In2SiO5 (space group Pnnm)
functional: r²SCAN
stiffness coefficient c44: 43.6 GPa
stiffness coefficient c55: 37.5 GPa
stiffness coefficient c66: 66.4 GPa

C8H24F6N2Tc (space group R-3)
functional: r2SCAN+rVV10
stiffness coefficient c11: 22.4 GPa
stiffness coefficient c12: 13.3 GPa
stiffness coefficient c13: 15.7 GPa
stiffness coefficient c33: 28.8 GPa
stiffness coefficient c44: 6.1 GPa
stiffness coefficient c14: 1.3 GPa

Pd5AuAs2 (space group Immm)
functional: r²SCAN
stiffness coefficient c11: 159 GPa
stiffness coefficient c12: 131 GPa
stiffness coefficient c13: 125 GPa
stiffness coefficient c22: 167 GPa
stiffness coefficient c23: 139 GPa
stiffness coefficient c33: 197 GPa

Rh3Te8 (space group R-3)
functional: r2SCAN+rVV10
stiffness coefficient c15: 0.8 GPa

PdCu4Zn4 (space group I4/mmm)
functional: r²SCAN
stiffness coefficient c11: 216 GPa
stiffness coefficient c12: 74.8 GPa
stiffness coefficient c13: 130 GPa
stiffness coefficient c33: 162 GPa
stiffness coefficient c44: 76.7 GPa
stiffness coefficient c66: 18.2 GPa

Na3ErCl6 (space group P21/c)
functional: r2SCAN+rVV10
stiffness coefficient c44: 11.6 GPa
stiffness coefficient c55: 9.4 GPa
stiffness coefficient c66: 16.0 GPa
stiffness coefficient c15: -1.2 GPa
stiffness coefficient c25: -0.1 GPa
stiffness coefficient c35: 3.8 GPa

Ag2Nb4O7(SeO3)4 (space group P-1)
functional: r²SCAN
stiffness coefficient c11: 124 GPa
stiffness coefficient c12: 40.2 GPa
stiffness coefficient c13: 41.0 GPa
stiffness coefficient c22: 132 GPa
stiffness coefficient c23: 28.7 GPa
stiffness coefficient c33: 152 GPa

Ag3Zn2Al2 (space group P-1)
functional: r²SCAN
stiffness coefficient c45: -0.3 GPa
stiffness coefficient c46: -0.8 GPa
stiffness coefficient c56: 1.4 GPa

Ni5ZnB2 (space group Immm)
functional: r²SCAN
stiffness coefficient c11: 238 GPa
stiffness coefficient c12: 147 GPa
stiffness coefficient c13: 178 GPa
stiffness coefficient c22: 356 GPa
stiffness coefficient c23: 160 GPa
stiffness coefficient c33: 246 GPa

HfWCr (space group Imma)
functional: r²SCAN
stiffness coefficient c11: 268 GPa
stiffness coefficient c12: 117 GPa
stiffness coefficient c13: 102 GPa
stiffness coefficient c22: 354 GPa
stiffness coefficient c23: 136 GPa
stiffness coefficient c33: 246 GPa

BaCuZnSi2 (space group I-4m2)
functional: r²SCAN
stiffness coefficient c11: 127 GPa
stiffness coefficient c12: 45.3 GPa
stiffness coefficient c13: 51.3 GPa
stiffness coefficient c33: 122 GPa
stiffness coefficient c44: 70.0 GPa
stiffness coefficient c66: 48.3 GPa

LaSnGe2 (space group P4/mmm)
functional: r²SCAN
stiffness coefficient c11: 100 GPa
stiffness coefficient c12: 52.4 GPa
stiffness coefficient c13: 47.8 GPa
stiffness coefficient c33: 110 GPa
stiffness coefficient c44: 44.1 GPa
stiffness coefficient c66: 40.3 GPa

Nb5Pd4Pt (space group P4/mmm)
functional: r²SCAN
stiffness coefficient c11: 381 GPa
stiffness coefficient c12: 98.9 GPa
stiffness coefficient c13: 154 GPa
stiffness coefficient c33: 341 GPa
stiffness coefficient c44: 122 GPa
stiffness coefficient c66: 24.9 GPa

BaTi6O13 (space group P-1)
functional: r²SCAN
stiffness coefficient c45: -1.2 GPa
stiffness coefficient c46: -5.2 GPa
stiffness coefficient c56: 3.3 GPa

SrCaCuGe3 (space group Fmmm)
functional: r²SCAN
stiffness coefficient c11: 163 GPa
stiffness coefficient c12: 17.5 GPa
stiffness coefficient c13: 43.2 GPa
stiffness coefficient c22: 97.3 GPa
stiffness coefficient c23: 16.4 GPa
stiffness coefficient c33: 159 GPa

LiSb3O4Br2 (space group Amm2)
functional: r²SCAN
stiffness coefficient c11: 171 GPa
stiffness coefficient c12: 19.4 GPa
stiffness coefficient c13: 24.1 GPa
stiffness coefficient c22: 168 GPa
stiffness coefficient c23: 22.8 GPa
stiffness coefficient c33: 59.1 GPa

GaP3O9 (space group P21/c)
functional: r²SCAN
stiffness coefficient c46: -0.9 GPa

La2Ag2Al (space group C2/m)
functional: r²SCAN
stiffness coefficient c44: 15.8 GPa
stiffness coefficient c55: 12.0 GPa
stiffness coefficient c66: 9.6 GPa
stiffness coefficient c15: -2.3 GPa
stiffness coefficient c25: 1.7 GPa
stiffness coefficient c35: 0.6 GPa

MgTiF6 (space group Fm-3m)
functional: r²SCAN
stiffness coefficient c11: 212 GPa
stiffness coefficient c12: 22.7 GPa
stiffness coefficient c44: 25.3 GPa

La5AlS4 (space group I4/m)
functional: r2SCAN+rVV10
stiffness coefficient c16: 25.3 GPa

Ce3(BO3)2Cl3 (space group P63/m)
functional: r2SCAN+U
stiffness coefficient c11: 147 GPa
stiffness coefficient c12: 38.8 GPa
stiffness coefficient c13: 31.0 GPa
stiffness coefficient c33: 111 GPa
stiffness coefficient c44: 8.9 GPa

KHSO5·H2O (space group C2/c)
functional: r2SCAN+rVV10
stiffness coefficient c44: 13.6 GPa
stiffness coefficient c55: 11.3 GPa
stiffness coefficient c66: 11.5 GPa
stiffness coefficient c15: -1.1 GPa
stiffness coefficient c25: -2.2 GPa
stiffness coefficient c35: 6.7 GPa

Na2MnP5O15 (space group P21/m)
functional: r2SCAN+U
stiffness coefficient c11: 69.0 GPa
stiffness coefficient c12: 23.0 GPa
stiffness coefficient c13: 16.8 GPa
stiffness coefficient c22: 92.2 GPa
stiffness coefficient c23: 20.0 GPa
stiffness coefficient c33: 71.0 GPa

Li2SnF6 (space group P42/mnm)
functional: r²SCAN
stiffness coefficient c11: 85.0 GPa
stiffness coefficient c12: 50.2 GPa
stiffness coefficient c13: 29.9 GPa
stiffness coefficient c33: 104 GPa
stiffness coefficient c44: 29.7 GPa
stiffness coefficient c66: 49.9 GPa

NbCoB2 (space group Pnma)
functional: r²SCAN
stiffness coefficient c11: 502 GPa
stiffness coefficient c12: 176 GPa
stiffness coefficient c13: 121 GPa
stiffness coefficient c22: 502 GPa
stiffness coefficient c23: 177 GPa
stiffness coefficient c33: 540 GPa

Ca3Ag3Al8 (space group Immm)
functional: r²SCAN
stiffness coefficient c11: 137 GPa
stiffness coefficient c12: 45.7 GPa
stiffness coefficient c13: 31.2 GPa
stiffness coefficient c22: 109 GPa
stiffness coefficient c23: 46.2 GPa
stiffness coefficient c33: 121 GPa

Sr3CaBi2O9 (space group P-1)
functional: r²SCAN
stiffness coefficient c44: 47.8 GPa
stiffness coefficient c55: 57.2 GPa
stiffness coefficient c66: 41.7 GPa
stiffness coefficient c14: 4.1 GPa
stiffness coefficient c15: -2.9 GPa
stiffness coefficient c16: 10.6 GPa

Mn2TiS6 (space group C2/m)
functional: r2SCAN+rVV10
stiffness coefficient c46: 23.1 GPa

Bi3Te4O10Cl5 (space group C2/m)
functional: r2SCAN+rVV10
stiffness coefficient c11: 84.2 GPa
stiffness coefficient c12: 34.2 GPa
stiffness coefficient c13: 24.3 GPa
stiffness coefficient c22: 125 GPa
stiffness coefficient c23: 19.9 GPa
stiffness coefficient c33: 93.5 GPa

Sc2OSe2 (space group C2/m)
functional: r²SCAN
stiffness coefficient c46: -1.2 GPa

CoNiZnGe (space group F-43m)
functional: r²SCAN
stiffness coefficient c11: 226 GPa
stiffness coefficient c12: 141 GPa
stiffness coefficient c44: 95.8 GPa

Y4Mg3In (space group R-3m)
functional: r²SCAN
stiffness coefficient c11: 104 GPa
stiffness coefficient c12: 27.7 GPa
stiffness coefficient c13: 15.6 GPa
stiffness coefficient c33: 117 GPa
stiffness coefficient c44: 27.0 GPa
stiffness coefficient c14: -17.8 GPa